First-principles data

With r²SCAN+rVV10, we obtain for NaCePu2Se4 (#10) a selenium 4p occupation number per atom of 4.5 and a selenium 4p band centre (filled states only, Fermi level at zero) of -3.89 eV.
With r²SCAN with HSE06 band edges, we obtain for N replacing O in anorthite (CAS2) (#2) (2i Wyckoff site with reduced coordinates (0.01, 0.07, 0.33)) a (0/-) thermodynamic transition level above the valence band edge of 3.32 eV and a (0/-) thermodynamic transition level below the conduction band edge of 3.41 eV.